[PET-MAD, anharmonic (SCPH), static frequency at 300 K, on a structure that the potential relaxed and DFT didn't] chalcopyrite ZnSnAs2, temperature: 300: lowest static optical phonon frequency at Γ (SCPH, ML potential, 300 K) = 70 cm-1